Simulation summary

## IrLa (Cmcm)
r²SCAN+rVV10 results
unit cell volume: 188.8 Å³
number of atoms in the cell: 8
volume per atom: 23.61 Å³

## IrMnNaO4 (P4_322)
PBE+U results
conventional cell volume: 346.6 Å³
number of atoms in the cell: 28

## In4CuAg (I422)
DFT (r2SCAN) results
unit cell volume (12 atoms): 251.3 Å³

## AlBiSc2O6 (R-3)
AM05 results
cell volume (hexagonal axes, 30 atoms): 371.9 Å³
volume per atom: 12.40 Å³

## IrRuZrSc (F-43m)
revTPSS results
conventional cell volume: 267.9 Å³
number of formula units Z: 4

## Cu3Ir3S8 (R-3m)
DFT (r2SCAN) results
unit cell volume (hexagonal axes, Z = 3): 712.7 Å³

## Li2Au (I4_1/amd)
DFT (r2SCAN) results
volume of the conventional unit cell (24 atoms): 363.7 Å³

## Pt4MoTa (Pmmm)
rev-vdW-DF2 results
volume of the conventional unit cell (6 atoms): 93.12 Å³

## NiTiSi (P-62m)
DFT (r2SCAN) results
conventional cell volume (9 atoms): 117.1 Å³

## Ba3AgO4F (C2/m)
r²SCAN+rVV10 results
conventional cell volume (Z = 2): 338.2 Å³
volume per atom: 18.79 Å³

## SnY2LaPo2 (P-3m1)
r²SCAN+rVV10 results
conventional cell volume: 196.1 Å³
number of formula units Z: 1

## Ti2Pd3 (Cmcm)
MEAM (force field) results
volume of the conventional unit cell (Z = 4): 305.9 Å³

## Nb2S5 (Pmmn)
DFT (LDA) results
unit cell volume: 341.5 Å³
number of atoms in the cell: 14
volume per atom: 24.39 Å³

## ScAl2B2N5 (Imm2)
PET-OMat-S (machine-learned potential) results
cell volume V (Z = 2): 184.7 Å³
volume per atom: 9.235 Å³

## Ti4N3 (Cmmm)
DFT-PBEsol results
cell volume V: 147.2 Å³
number of formula units Z: 2

## YInN2 (R-3m)
DFT-PBEsol results
volume of the conventional unit cell (hexagonal axes, Z = 3): 160.5 Å³
volume per atom: 13.38 Å³

## GaCdF6 (R-3)
DFT (r2SCAN) results
remark: doubtful
unit cell volume (hexagonal axes, 24 atoms): 314.1 Å³

## clinopyroxene MgGeO3 (C2/c)
DFT (r2SCAN) results
unit cell volume (Z = 8): 434.8 Å³

## rock-salt EuO
DFT (r2SCAN) results
unit-cell volume (Z = 4): 128.6 Å³

## VNbTa4N6 (P-6)
DFT (r2SCAN) results
cell volume V (12 atoms): 132.5 Å³

## LaSiP (Cmcm)
DFT (r2SCAN) results
conventional cell volume: 278.9 Å³
number of formula units Z: 4

## Na2KBO3 (Pmmn)
DFT (r2SCAN) results
unit cell volume (14 atoms): 185.4 Å³

## HfSi2O6 (C2)
PET-OMAD-S (machine-learned potential) results
unit-cell volume (18 atoms): 279.4 Å³

## WTiCs2I6 (P-3m1)
DFT-PBE results
cell volume V: 393.6 Å³
number of atoms in the cell: 10
volume per atom: 39.36 Å³

## TlBiSe3 (R3m)
vdW-DF2 results
conventional cell volume (hexagonal axes, 15 atoms): 488.4 Å³
volume per atom: 32.56 Å³

## monazite-type BiPO4 (P2_1/c)
DFT-PBEsol results
cell volume V (Z = 4): 295.2 Å³
volume per atom: 12.30 Å³

## BaSrCa4P2Bi2 (I4mm)
DFT-PBEsol results
volume of the conventional unit cell: 707.6 Å³
number of atoms in the cell: 20

## LuOBr (R-3m)
DFT-PBE results
cell volume (hexagonal axes, 18 atoms): 401.9 Å³

## CrS2 (R3m)
HSE06+D3 results
unit cell volume (hexagonal axes, Z = 3): 142.2 Å³

## ZnSnAs2 (P-4m2)
DFT-PBEsol results
unit-cell volume: 99.95 Å³
number of formula units Z: 1

## BiKO2 (R-3m)
PBE+D3 results
unit cell volume (hexagonal axes, 12 atoms): 214.3 Å³
volume per atom: 17.86 Å³

## SiGeC2 (Ama2)
HISS results
conventional cell volume: 221.9 Å³
number of atoms in the cell: 16
volume per atom: 13.87 Å³